Computed values

Sr3CaIrO6 [R-3c]; r²SCAN; mean coefficient of linear thermal expansion at 100 K 6.4 ppm/°C; mean coefficient of linear thermal expansion at 200 K 10.3 ppm/°C; mean coefficient of linear thermal expansion at 300 K 11.8 ppm/°C; mean coefficient of linear thermal expansion at 400 K 12.5 ppm/°C; mean coefficient of linear thermal expansion at 500 K 12.8 ppm/°C; mean coefficient of linear thermal expansion at 700 K 13.1 ppm/°C
SrPd3B [I4mm]; r²SCAN; mean atomic volume 16.6 Å3/atom
Cd3HgBe2Te6 [P3m1]; HSE; calculated band gap 1.32 eV
Al2SbBi [I-42d]; GGA-PBEsol; lowest ω_opt(Γ) (< 0 if imaginary) 46.16 cm⁻¹